Calculated properties

Q: What does r2SCAN+rVV10 give for the ReB2(11−20)/CuZn(110) interface?
A: The interfacial cleavage energy is 3.74 J/m^2, the min(W_sep, 2γ_metal) is 3.23 J/m^2, the θc is 0 ° and the interfacial separation is 1.83 Å.

Task: estimate the r2SCAN+rVV10 result for the RuB2(210)/In(101) interface.
Answer: interfacial cleavage energy 1.88 J/m^2, min(W_sep, 2γ_metal) 1.03 J/m^2, θc 0 ° and interfacial separation 1.43 Å

Task: estimate the r2SCAN+rVV10 result for a film of Pnma Nb2C(011) on I-4 Hg2GeSe4(001) (remark: this method failed a lab check: work of separation).
Answer: work of separation (WoS) 2.29 J/m^2

Q: What does r2SCAN+rVV10 give for the LaScO3(001)/Sc(0001) interface (remark: this method failed a lab check: a work of adhesion's change between two substrates)?
A: The interfacial cleavage energy is 2.13 J/m^2, the min(W_sep, 2γ_metal) is 2.13 J/m^2 and the θc is 65 °.

Task: estimate the r2SCAN+rVV10 result for a film of Pm-3m KHgF3(100) on P6_3mc MgTe(10-10).
Answer: work of separation (WoS) 1.94 J/m^2, smallest cross-interface atomic separation 1.88 Å and interface dipole -1.07 eV

Q: What does r2SCAN+rVV10 give for a film of R-3m SrZrN2(10-14) on Pnma GeS(001)?
A: The work of separation (WoS) is 1.12 J/m^2 and the smallest cross-interface atomic separation is 1.85 Å.

Q: What does r2SCAN+rVV10 give for a film of R-3c Ni3C(01-12) on Pm-3m HfRu(110)?
A: The work of separation (WoS) is 4.43 J/m^2, the smallest cross-interface atomic separation is 2.33 Å and the contact potential difference is 0.157 eV.

Task: estimate the r2SCAN+rVV10 result for a film of P6_3/mmc Zr(0001) on P6_3/mmc WS2(0001) (remark: this method failed a lab check: work of separation).
Answer: work of separation (WoS) 2.15 J/m^2

Task: estimate the r2SCAN+rVV10 result for a film of P2_1/c Ca3WO6(10-1) on P6_3/m Si3N4(10-10).
Answer: work of separation (WoS) 2.87 J/m^2, smallest cross-interface atomic separation 1.65 Å and interface dipole -2.58 eV

Q: What does r2SCAN+rVV10 give for the YB2(10−11)/Ca(111) interface?
A: The interfacial cleavage energy is 1.68 J/m^2, the min(W_sep, 2γ_metal) is 1.12 J/m^2, the θc is 0 ° and the interfacial separation is 2.26 Å.

Q: What does r2SCAN+rVV10 give for a film of Pnnm Pd2B(110) on P2_1/c HfO2(11-1) (remark: this method failed a lab check: work of separation)?
A: The work of separation (WoS) is 0.963 J/m^2.

Q: What does r2SCAN+rVV10 give for Ag(001) on In2O3(0001) (corundum structure) (remark: this method failed a lab check: a work of adhesion's change between two substrates)?
A: The interfacial cleavage energy is 1.23 J/m^2, the min(W_sep, 2γ_metal) is 1.23 J/m^2 and the θc is 93 °.

Q: What does r2SCAN+rVV10 give for a film of I-42d CuBSe2(110) on R-3m RbLuSe2(10-14)?
A: The work of separation (WoS) is 0.380 J/m^2, the smallest cross-interface atomic separation is 2.05 Å and the interface dipole is 0.912 eV.

Q: What does r2SCAN+rVV10 give for Pnma PtSi(011) on I41/amd Sn(101)?
A: The work of separation (WoS) is 1.55 J/m^2, the smallest cross-interface atomic separation is 2.63 Å and the contact potential difference is 0.809 eV.

Task: estimate the r2SCAN+rVV10 result for P4/nmm BiOCl(001) on P4/nmm TmOI(001).
Answer: work of separation (WoS) 0.318 J/m^2, smallest cross-interface atomic separation 3.93 Å and interface dipole 0.177 eV

Task: estimate the r2SCAN+rVV10 result for a film of P6_3/mmc Hf3Al3C5(0001) on I4/m CsAgO(110) (remark: this method failed a lab check: work of separation).
Answer: work of separation (WoS) 1.80 J/m^2

Task: estimate the r2SCAN+rVV10 result for a film of Fm-3m LiCl(100) on I4/mcm KInTe2(100), coincidence cell 2.
Answer: work of separation (WoS) 0.174 J/m^2, smallest cross-interface atomic separation 3.05 Å and interface dipole -0.182 eV

Q: What does r2SCAN+rVV10 give for a film of Fm-3m Xe(111) on P-3m1 BaMg2Sb2(0001)?
A: The work of separation (WoS) is 0.154 J/m^2, the smallest cross-interface atomic separation is 3.71 Å and the interface dipole is -0.364 eV.

Task: estimate the r2SCAN+rVV10 result for Fm-3m MgS(100) on P-4m2 AlInAs2(001) [zincblende (100)].
Answer: work of separation (WoS) 0.43 J/m^2, smallest cross-interface atomic separation 2.74 Å and interface dipole -0.57 eV

Q: What does r2SCAN+rVV10 give for a film of Fm-3m SrSe(100) on P-62m CaAgAs(10-10)?
A: The work of separation (WoS) is 0.805 J/m^2, the smallest cross-interface atomic separation is 2.92 Å and the interface dipole is -1.49 eV.

Task: estimate the r2SCAN+rVV10 result for a film of P6_3/mmc TiSe(10-10) on Fm-3m NaF(100) (remark: this method failed a lab check: work of separation).
Answer: work of separation (WoS) 0.192 J/m^2

Q: What does r2SCAN+rVV10 give for a film of Ia-3 AgSbF6(100) on R-3m AgInO2(01-12)?
A: The work of separation (WoS) is 0.73 J/m^2, the smallest cross-interface atomic separation is 2.35 Å and the interface dipole is -0.07 eV.

Task: estimate the r2SCAN+rVV10 result for a film of P6_3/mmc Co(0001) on Cmcm YGe(001).
Answer: work of separation (WoS) 2.54 J/m^2, smallest cross-interface atomic separation 2.40 Å and contact potential difference 1.82 eV

Q: What does r2SCAN+rVV10 give for Im-3m Nb(110) on I-42d ZnGeAs2(110) (remark: this method failed a lab check: work of separation)?
A: The work of separation (WoS) is 2.80 J/m^2.

Q: What does r2SCAN+rVV10 give for Ta(110) on C-ended Ti3AlC(001) (antiperovskite structure)?
A: The interfacial cleavage energy is 4.28 J/m^2, the min(W_sep, 2γ_metal) is 4.28 J/m^2, the θc is 60 ° and the interfacial separation is 1.71 Å.

Q: What does r2SCAN+rVV10 give for a film of Pm-3m Sr3BiN(110) on C2/m As2Te3(001)?
A: The work of separation (WoS) is 1.24 J/m^2, the smallest cross-interface atomic separation is 1.78 Å and the interface dipole is -2.61 eV.

Q: What does r2SCAN+rVV10 give for a film of P6_3/mcm Ti5Si3(10-10) on F-43m CdSe(110) (remark: this method failed a lab check: work of separation)?
A: The work of separation (WoS) is 2.17 J/m^2.

Task: estimate the r2SCAN+rVV10 result for I4/mmm WSi2(001) on P-421c Pd4S(001).
Answer: work of separation (WoS) 4.68 J/m^2, smallest cross-interface atomic separation 2.23 Å and contact potential difference -0.17 eV

Q: What does r2SCAN+rVV10 give for a film of Fm-3m Cu(100) on C2/m Ta2Te3(20-1), coincidence cell 2?
A: The work of separation (WoS) is 1.10 J/m^2, the smallest cross-interface atomic separation is 2.55 Å and the contact potential difference is -0.158 eV.

Q: What does r2SCAN+rVV10 give for the quartz-type GeO2(0001)/Ni(001) interface (remark: this method failed a lab check: a work of adhesion's change between two substrates)?
A: The interfacial cleavage energy is 1.30 J/m^2, the min(W_sep, 2γ_metal) is 1.30 J/m^2 and the θc is 124 °.

Q: What does r2SCAN+rVV10 give for P4/mmm SrNb4O6(001) on I41/amd Mo2N(001)?
A: The work of separation (WoS) is 3.01 J/m^2, the smallest cross-interface atomic separation is 2.10 Å and the contact potential difference is -0.565 eV.

Q: What does r2SCAN+rVV10 give for a film of Fm-3m Fe3Si(110) on F-43m GaAs(110) (remark: this method failed a lab check: work of separation)?
A: The work of separation (WoS) is 2.19 J/m^2.